Computed values

Compound & Functional & Remark & Result \\
\hline
InGaAs2(100) (P-4m2) [zincblende (110)] on a Sr2NBr(10-14) (R-3m) substrate, fit 2 & r2SCAN+rVV10 & - & W_sep 0.763 J/m²; shortest nearest-neighbor distance across the interface 2.23 Å; dipole-induced potential shift at the interface 2.02 eV \\
ScAl3(110) (Pm-3m) on a Ti8Se3(20-1) (C2/m) substrate & r2SCAN+rVV10 & - & W_sep 3.35 J/m²; shortest nearest-neighbor distance across the interface 2.50 Å; V_CPD 0.39 eV \\
NbN(100) (Fm-3m) on a Mo3Al2C(100) (P4_132) substrate & r2SCAN+rVV10 & - & W_sep 3.56 J/m²; shortest nearest-neighbor distance across the interface 2.13 Å; V_CPD -0.934 eV \\
RbI(110) (Fm-3m) on a RbLaO2(10-14) (R-3m) substrate & r2SCAN+rVV10 & - & W_sep 0.287 J/m²; shortest nearest-neighbor distance across the interface 2.90 Å; dipole-induced potential shift at the interface 0.674 eV \\
Ag(111)–TaN-ended Ta2N(11−21) interface & r2SCAN+rVV10 & - & W_sep 2.52 J/m²; work of adhesion (limited to the metal's work of cohesion) 2.48 J/m²; contact angle (CA) 0 degrees; equilibrium interfacial distance d_0 2.37 Å \\
Au(111) (Fm-3m) on a SnO2(100) (P4_2/mnm) substrate, fit 3 & r2SCAN+rVV10 & this method failed a lab check: work of separation & W_sep 0.805 J/m² \\
Ta2C(0001) (P-3m1) on a Sb2Te(0001) (P-3m1) substrate & r2SCAN+rVV10 & - & W_sep 2.24 J/m²; shortest nearest-neighbor distance across the interface 2.73 Å; V_CPD 0.65 eV \\
Ima2 Sr2In2O5(100) on P3121 Te(10-10), fit 2 & r2SCAN+rVV10 & - & W_sep 1.14 J/m²; shortest nearest-neighbor distance across the interface 1.92 Å; dipole-induced potential shift at the interface -1.87 eV \\
VTc(100) (Pm-3m) on an AgGaSe2(101) (I-42d) substrate & r2SCAN+rVV10 & this method failed a lab check: work of separation & W_sep 2.65 J/m² \\
Sr3Sn2O7(100) (Cmcm) on a ZrO2(001) (P4_2/nmc) substrate & r2SCAN+rVV10 & - & W_sep 1.01 J/m²; shortest nearest-neighbor distance across the interface 2.05 Å; dipole-induced potential shift at the interface -2.88 eV \\
Pm-3m HfRu(110) on R-3m RbLaS2(10-14) & r2SCAN+rVV10 & this method failed a lab check: work of separation & W_sep 1.46 J/m² \\
MgAl2Se4(0001) (R-3m) on a Pd3P2S8(0001) (P-3m1) substrate & r2SCAN+rVV10 & - & W_sep 0.09 J/m²; shortest nearest-neighbor distance across the interface 3.71 Å; dipole-induced potential shift at the interface 0.04 eV \\